MS0 predicts that cubic Sr₂BiTaO₆ (No. 225) has a direction-averaged hole mass m_h (harmonic mean) of 0.332 mₑ. r2SCAN predicts that orthorhombic MgAgGa₆ (No. 65) has an ε″ (interband, 3 eV) of 6.6 and an ε″ (interband, 5 eV) of 1.7. r2SCAN predicts that tetragonal Pd₅CdSe (No. 123) has a free-carrier plasma energy without interband screening of 3.16 eV, a lowest principal unscreened plasma frequency of 3.02 eV, a Q_LSP (−ε′/ε″) at 633 nm of 0.39, a fraction of incident sunlight absorbed by an opaque specimen of 36 %, a VLT (10 nm film) of 24 % and a width of the photon-energy range with hyperbolic dispersion of 0.00 eV. r²SCAN shifted to the HSE06 gap + SOC gives tetragonal Cs₃Pb₂I₂Br₅ (No. 139) a long-wavelength limit of the optical refractive index n_∞ of 2.09, a clamped-ion dielectric permittivity ε(∞) of 4.38, a refractive index at 589 nm of 2.26, an optical birefringence (λ → ∞) of 0.017, a birefringence at a wavelength of 589 nm of 0.058 and a photon energy at which the direct absorption coefficient reaches 1 μm⁻¹ of 1.56 eV.